First-principles data

At the r2SCAN+U level, SrMnGa₂O₆ in C2/c shows a unit cell volume (40 atoms) of 488.0 Å³.

According to optB88-vdW, MgZnO₂ in P-4m2 has a volume of the conventional unit cell of 49.00 Å³ and a number of atoms in the cell of 4.

According to SevenNet-0 (machine-learned potential), Sc₂CdIn in Fm-3m has a cell volume (Z = 4) of 360.9 Å³.

According to r2SCAN meta-GGA, MnGa₂ in P-1 has a conventional cell volume (Z = 2) of 90.66 Å³.

According to HSE06 hybrid DFT, SnGe3C2 in Cm has a volume of the conventional unit cell of 195.7 Å³ and a number of formula units Z of 2.

At the r2SCAN meta-GGA level, RbTlZn₂P₂ in P-3m1 shows a conventional cell volume (6 atoms) of 148.8 Å³.

At the r2SCAN meta-GGA level, Th₂Tc₃CoSi₄ in Ccce shows a unit cell volume of 689.2 Å³ and a number of formula units Z of 4.

At the MACE-MPA-0 (machine-learned potential) level, KSnTa₂O₆ in Fm-3m shows a unit cell volume of 529.4 Å³ and a number of formula units Z of 4.

According to r2SCAN meta-GGA, Sc₆Si₅ in Ibam has a volume of the unit cell (Z = 4) of 831.6 Å³.

According to DFT (PBEsol), In₂AlSb₃ in I-4m2 has a unit-cell volume of 393.0 Å³ and a number of formula units Z of 2.

According to r2SCAN meta-GGA, MgPt₂Bi₃ in R3m has a unit cell volume (hexagonal axes, Z = 3) of 442.3 Å³.

At the PET-MAD-S 1.6 (machine-learned potential) level, MgZrRuRh in P4/nmm shows a volume of the conventional unit cell of 128.8 Å³ and a number of atoms in the cell of 8.

According to DFT (PBE), hafnium titanate (HfTiO₄) in P-4m2 has a unit cell volume of 64.47 Å³ and a number of atoms in the cell of 6.

According to r2SCAN meta-GGA, ZrIrGa5 in P4/mmm has a unit cell volume (Z = 1) of 119.1 Å³.

According to DFT (PBEsol), Zr₂Sn in I4/mmm has a unit cell volume (6 atoms) of 130.6 Å³ and a volume per atom of 21.77 Å³.

At the DFT (PBE) level, Mg₃Si₂GeN₆ in P31m shows a unit cell volume (12 atoms) of 140.1 Å³.

According to DFT (PBEsol), SrCa₂LiN in P4/mmm has a volume of the conventional unit cell of 129.5 Å³ and a number of formula units Z of 1.

At the DFT (PBEsol) level, Ti₃Ir₂NiSi₃ in P-62m shows a cell volume (Z = 1) of 122.8 Å³.

At the r2SCAN meta-GGA level, La₂Co₂SnGeC in Cm shows a unit cell volume of 274.1 Å³, a number of atoms in the cell of 14 and a volume per atom of 19.58 Å³.

According to PET-MAD-S 1.6 (machine-learned potential), Bi₂S₂Te in I4₁md has a unit cell volume of 693.2 Å³, a number of formula units Z of 4 and a volume per atom of 34.66 Å³.

At the DFT (PBEsol) level, BiGaO₃ in Imma shows a cell volume V of 233.1 Å³ and a number of formula units Z of 4.

According to DFT (PBE), In₂AlAs₃ in Imm2 has a unit cell volume of 330.4 Å³ and a number of formula units Z of 2.

At the r2SCAN+U level, SrFeTeO₆ in C2 shows a unit cell volume of 247.1 Å³ and a number of formula units Z of 2.

At the r2SCAN meta-GGA level, In2N in P3m1 shows a cell volume V of 235.6 Å³ and a number of formula units Z of 4.